First-principles data

KGaO<sub>2</sub> [P6<sub>3</sub>/mmc] / r2SCAN+D3(BJ)-ATM / unit cell volume (8 atoms): 95.53 Å³ / volume per atom: 11.94 Å³
Al<sub>3</sub>GaSb<sub>2</sub>As<sub>2</sub> [Amm2] / LDA / unit cell volume (16 atoms): 428.7 Å³
Cs6SiTeF8 [Fm-3m] / r2SCAN+rVV10 / conventional cell volume (Z = 4): 1578 Å³
AlSbO<sub>3</sub> [P6<sub>3</sub>22] / r2SCAN+rVV10 / unit cell volume (20 atoms): 277.2 Å³ / volume per atom: 13.86 Å³
L21 Co<sub>2</sub>TiAl / r²SCAN / volume of the unit cell: 197.3 Å³ / number of atoms in the cell: 16
YSc<sub>2</sub>AlN<sub>4</sub> [I-4m2] / PET-OMat-S+D3(BJ) (machine-learned potential) / volume of the unit cell: 184.4 Å³ / number of formula units Z: 2
SnSi<sub>4</sub> [Imma] / GGA-PBE / unit cell volume: 462.9 Å³ / number of atoms in the cell: 20
BaCa<sub>2</sub>O<sub>3</sub> [P-3m1] / MACE-MPA-0 (machine-learned potential) / conventional cell volume (6 atoms): 99.07 Å³
CuZnBi [F-43m] / r²SCAN / unit cell volume (12 atoms): 241.3 Å³
TaWSe<sub>2</sub>Te<sub>2</sub> [P3m1] / r2SCAN+rVV10 / cell volume V (6 atoms): 143.8 Å³
Nd<sub>2</sub>O<sub>2</sub>S [P-3m1] / HSE06 / volume of the unit cell: 92.70 Å³ / number of formula units Z: 1
InTaO<sub>4</sub> [F-43m] / GGA-PBEsol / conventional cell volume (24 atoms): 704.6 Å³
YZrBi [I4/mmm] / GGA-PBEsol / unit cell volume (Z = 4): 306.4 Å³
CsSr<sub>2</sub>Cl<sub>5</sub> [P4/mmm] / r2SCAN+rVV10 / volume of the unit cell: 345.4 Å³ / number of atoms in the cell: 8 / volume per atom: 43.18 Å³
Ba<sub>4</sub>Sb<sub>2</sub>O [P4/nmm] / r²SCAN / cell volume (14 atoms): 512.3 Å³
Sc<sub>2</sub>MoS [R-3m] / SevenNet-l3i5 (machine-learned potential) / volume of the conventional unit cell (hexagonal axes): 217.1 Å³ / number of atoms in the cell: 12
CrB-type CaSi [Cmcm] / r²SCAN / cell volume V (Z = 4): 189.7 Å³
ScPd<sub>6</sub>Ge<sub>2</sub> [P-62m] / PET-MAD-S 1.6 (machine-learned potential) / volume of the conventional unit cell (9 atoms): 139.0 Å³ / volume per atom: 15.45 Å³
CSi<sub>3</sub> [R3m] / MEAM (force field) / conventional cell volume (hexagonal axes, 12 atoms): 183.4 Å³
Sr<sub>2</sub>Rh<sub>3</sub>AgBi<sub>4</sub> [P-4m2] / r2SCAN+rVV10 / unit cell volume: 246.2 Å³ / number of formula units Z: 1 / volume per atom: 24.62 Å³
NaLiFe<sub>2</sub>O<sub>4</sub> [P4<sub>1</sub>22] / r2SCAN+U / cell volume (32 atoms): 315.2 Å³
MnFe<sub>2</sub>Co<sub>3</sub> [P4/mmm] / r²SCAN / volume of the conventional unit cell (6 atoms): 69.06 Å³
Hf<sub>5</sub>Ru<sub>3</sub> [P4/mmm] / r²SCAN / unit cell volume (Z = 1): 144.2 Å³ / volume per atom: 18.02 Å³
GeS2 [P41212] / r2SCAN50+SOC / unit cell volume: 279.4 Å³ / number of formula units Z: 4 / volume per atom: 23.29 Å³